Computed values

TbCu4Ag in F-43m by r2SCAN => E_above_hull 0.0 meV/atom, DOS at the Fermi level 0.54 per eV per atom, unrenormalized Sommerfeld coefficient γ_0 7.62 mJ/(mol K²), D_calc 9.74 g cm⁻³
rhombohedral As by r2SCAN+rVV10 => E_above_hull 0.0 meV/atom, crystal binding energy relative to isolated atoms 3.06 eV atom⁻¹, DOS at the Fermi level 0.09 per eV per atom, unrenormalized Sommerfeld coefficient γ_0 0.21 mJ/(mol K²), D_calc 5.67 g cm⁻³ [experimental value: cohesive energy = 2.96 eV per atom (experimental), Sommerfeld coefficient = 0.19 mJ/(mol K²) (low-temperature calorimetry), density = 5.7 g/cm³ (trigonal, 298 K)]
La3MgNi3 in Cmcm by r2SCAN => E_above_hull 45 meV/atom, crystal binding energy relative to isolated atoms 4.13 eV atom⁻¹, DOS at the Fermi level 0.83 per eV per atom, unrenormalized Sommerfeld coefficient γ_0 13.72 mJ/(mol K²), D_calc 6.58 g cm⁻³
MgPt4Sc3 in P4/mmm by r2SCAN => E_above_hull 11 meV/atom, crystal binding energy relative to isolated atoms 5.78 eV atom⁻¹, DOS at the Fermi level 0.49 per eV per atom, unrenormalized Sommerfeld coefficient γ_0 9.20 mJ/(mol K²), D_calc 11.34 g cm⁻³, formation energy per atom including spin-orbit coupling -1.188 eV atom⁻¹
Pd4SnTi in C2/m by r2SCAN => E_above_hull 39 meV/atom, crystal binding energy relative to isolated atoms 4.63 eV atom⁻¹, DOS at the Fermi level 0.53 per eV per atom, unrenormalized Sommerfeld coefficient γ_0 7.50 mJ/(mol K²), D_calc 10.37 g cm⁻³, formation energy per atom including spin-orbit coupling -0.571 eV atom⁻¹
Sc3Zn3C in Fd-3m by r2SCAN => E_above_hull 0.0 meV/atom, crystal binding energy relative to isolated atoms 4.01 eV atom⁻¹, DOS at the Fermi level 0.45 per eV per atom, unrenormalized Sommerfeld coefficient γ_0 7.49 mJ/(mol K²), D_calc 5.11 g cm⁻³
V4CH3 in R-3m by r2SCAN => E_above_hull 67 meV/atom, crystal binding energy relative to isolated atoms 4.50 eV atom⁻¹, DOS at the Fermi level 0.57 per eV per atom, unrenormalized Sommerfeld coefficient γ_0 10.88 mJ/(mol K²), D_calc 5.67 g cm⁻³
AsCu2MgSe4 in I-42m by r2SCAN => E_above_hull 86 meV/atom, crystal binding energy relative to isolated atoms 3.23 eV atom⁻¹, DOS at the Fermi level 0.42 per eV per atom, unrenormalized Sommerfeld coefficient γ_0 7.92 mJ/(mol K²), D_calc 4.80 g cm⁻³
V3Te4Se2 in C2/m by r2SCAN+rVV10 => E_above_hull 95 meV/atom, crystal binding energy relative to isolated atoms 3.95 eV atom⁻¹, DOS at the Fermi level 0.35 per eV per atom, unrenormalized Sommerfeld coefficient γ_0 7.38 mJ/(mol K²), D_calc 6.20 g cm⁻³, formation energy per atom including spin-orbit coupling -0.588 eV atom⁻¹
B4IrW in P-6m2 by r2SCAN => E_above_hull 59 meV/atom, crystal binding energy relative to isolated atoms 6.88 eV atom⁻¹, DOS at the Fermi level 0.31 per eV per atom, unrenormalized Sommerfeld coefficient γ_0 4.32 mJ/(mol K²), D_calc 12.38 g cm⁻³, formation energy per atom including spin-orbit coupling -0.232 eV atom⁻¹
SrPt2As2 in P4/nmm by r2SCAN => E_above_hull 81 meV/atom, crystal binding energy relative to isolated atoms 4.62 eV atom⁻¹, DOS at the Fermi level 0.61 per eV per atom, unrenormalized Sommerfeld coefficient γ_0 7.20 mJ/(mol K²), D_calc 10.4 g cm⁻³, formation energy per atom including spin-orbit coupling -0.819 eV atom⁻¹
Ca2MgNSn in P4/mmm by r2SCAN => E_above_hull 81 meV/atom, crystal binding energy relative to isolated atoms 3.60 eV atom⁻¹, DOS at the Fermi level 0.34 per eV per atom, unrenormalized Sommerfeld coefficient γ_0 4.05 mJ/(mol K²), D_calc 3.73 g cm⁻³, formation energy per atom including spin-orbit coupling -0.822 eV atom⁻¹
Bi2MnSr in I4/mmm by r2SCAN+rVV10 => E_above_hull 12 meV/atom, crystal binding energy relative to isolated atoms 3.22 eV atom⁻¹, DOS at the Fermi level 0.19 per eV per atom, unrenormalized Sommerfeld coefficient γ_0 1.76 mJ/(mol K²), D_calc 7.78 g cm⁻³, formation energy per atom including spin-orbit coupling -0.578 eV atom⁻¹
Ag2RuZn5 in I4/mmm by r2SCAN => E_above_hull 32 meV/atom, crystal binding energy relative to isolated atoms 2.52 eV atom⁻¹, DOS at the Fermi level 0.33 per eV per atom, unrenormalized Sommerfeld coefficient γ_0 6.32 mJ/(mol K²), D_calc 9.21 g cm⁻³
CeRuAl in Pnma by r2SCAN => E_above_hull 43 meV/atom, crystal binding energy relative to isolated atoms 5.23 eV atom⁻¹, DOS at the Fermi level 0.88 per eV per atom, unrenormalized Sommerfeld coefficient γ_0 6.21 mJ/(mol K²), D_calc 7.65 g cm⁻³
Ga12Ho4Ni in Im-3m by r2SCAN => E_above_hull 4 meV/atom, DOS at the Fermi level 0.17 per eV per atom, unrenormalized Sommerfeld coefficient γ_0 6.8 mJ/(mol K²), D_calc 8.48 g cm⁻³